Simulation summary

When monoclinic CoFe(PO4)2 [P2_1/m] is calculated with r²SCAN+U, the distance to the next valence band of its spin is 0.01 eV.

We ran r2SCAN on cubic K2PaOsO6 [Fm-3m] and found that its distance to the next valence band of its spin is 0.47 eV.

We ran r²SCAN+U on rhombohedral Mg2FeTaO6 [R3] and found that its distance to the next valence band of its spin is 0.00 eV.

We ran r²SCAN+U on CaLaFeSbO6 [P1] and found that its distance to the next valence band of its spin is 0.01 eV.